{"compound": "cubic Ra2UZrO6", "space_group": "Fm-3m", "method": "r²SCAN+U", "unit cell volume (Z = 4) [Å³]": 666.8}
{"compound": "hexagonal LiSnN", "space_group": "P6_3mc", "method": "DFT-r2SCAN", "unit cell volume (6 atoms) [Å³]": 90.80}
{"compound": "In3N2Sb", "space_group": "Imm2", "method": "DFT-r2SCAN", "cell volume V [Å³]": 245.6, "number of atoms in the cell": 12, "volume per atom [Å³]": 20.47}
{"compound": "Cs2TlVSe4", "space_group": "I-42m", "method": "DFT-PBEsol", "cell volume V [Å³]": 543.6, "number of atoms in the cell": 16}
{"compound": "delafossite copper indium oxide", "space_group": "R-3m", "method": "DFT-r2SCAN", "volume of the unit cell (hexagonal axes, 12 atoms) [Å³]": 164.0}
{"compound": "Co2CuAl3", "space_group": "Cmmm", "method": "EAM (force field)", "unit-cell volume (Z = 2) [Å³]": 158.9, "volume per atom [Å³]": 13.24}
{"compound": "cubic Ni2TaAl", "space_group": "Fm-3m", "method": "DFT-r2SCAN", "unit cell volume [Å³]": 209.1, "number of formula units Z": 4}
{"compound": "MgPtCuTl", "space_group": "F-43m", "method": "DFT-HSE06", "unit-cell volume [Å³]": 271.5, "number of formula units Z": 4}
{"compound": "orthorhombic V5Ni", "space_group": "Cmmm", "method": "MACE-MPA-0 (machine-learned potential)", "unit cell volume [Å³]": 155.0, "number of atoms in the cell": 12}
{"compound": "cubic NbCoSi", "space_group": "F-43m", "method": "MS2", "conventional cell volume [Å³]": 174.3, "number of formula units Z": 4}
{"compound": "hcp Y", "space_group": "P63/mmc", "method": "DFT (LDA)", "volume of the conventional unit cell [Å³]": 59.76, "number of atoms in the cell": 2}
{"compound": "pyrite-type platinum dibismuthide", "method": "DFT (LDA)", "unit cell volume (12 atoms) [Å³]": 295.1}